DFT results

PBE+D3 gives wurtzite InN a unit-cell volume of 64.06 Å³ and a number of atoms in the cell of 4.
DFT-PBEsol gives BeZnTe2 (beryllium zinc telluride) in #31 a unit-cell volume (8 atoms) of 199.1 Å³.
DFT-PBE gives V4Ni2B in Fd-3m a unit-cell volume (Z = 16) of 1338 Å³ and a volume per atom of 11.95 Å³.
PET-OMat-S (machine-learned potential) predicts that Mn2FePdNi12 intermetallic in #47 has a unit-cell volume (Z = 1) of 182.3 Å³.
DFT-HSE06 gives Li6C3Br2 in #14 a unit-cell volume of 309.8 Å³ and a number of atoms in the cell of 22.
vdW-DF-cx predicts that NaBiSe2 in R-3m has a unit-cell volume (hexagonal axes) of 325.9 Å³ and a number of atoms in the cell of 12.
DFT-HSE06 gives BaUIr2 intermetallic in #166 a unit-cell volume (hexagonal axes, Z = 3) of 319.4 Å³.
DFT-r2SCAN gives K3NaS4O10 in #6 a unit-cell volume of 294.8 Å³ and a number of formula units Z of 1.
r²SCAN+D4 gives AgRh(CO3)2 in #176 a unit-cell volume of 216.8 Å³, a number of formula units Z of 2 and a volume per atom of 10.84 Å³.
r²SCAN+U predicts that CuMn3O7 (copper manganese oxide) in #2 has a unit-cell volume of 226.8 Å³ and a number of atoms in the cell of 22.
DFT-PBEsol gives rock-salt ScN in Fm-3m a unit-cell volume of 89.47 Å³ and a number of formula units Z of 4.
DFT-PBE predicts that ordered Cd0.75Zn0.25S in #156 has a unit-cell volume of 196.8 Å³ and a number of atoms in the cell of 8.